Simulation summary

TlAg2ZrBr8 in P2/m by r²SCAN+rVV10 => unit cell volume (12 atoms) 361.4 Å³
Gd2Mn2Ni5Cu3 in Cmc21 by DFT (r2SCAN) => unit cell volume 695.0 Å³, number of formula units Z 4
CsClF6 in R-3 by SevenNet-l3i5 (machine-learned potential) => unit cell volume (hexagonal axes, 24 atoms) 450.2 Å³
Au3NiSn4 in P2/m by PET-OMat-S (machine-learned potential) => unit cell volume 176.3 Å³, number of formula units Z 1